Calculated properties

## GaCsSbH in P3m1, trigonal
LAK results
unit cell volume: 120.7 Å³
number of atoms in the cell: 4
volume per atom: 30.17 Å³

## La-Hg compound LaHg₂ in P6/mmm, hexagonal
PET-OMat-S (machine-learned potential) results
volume of the conventional unit cell: 81.20 Å³
number of formula units Z: 1
volume per atom: 27.07 Å³

## YZr3Cu2 in P4mm
PET-OMat-S (machine-learned potential) results
unit cell volume: 123.1 Å³
number of atoms in the cell: 6

## Na2InGaSn4 in P21
r2SCAN+rVV10 results
unit cell volume: 447.7 Å³
number of atoms in the cell: 16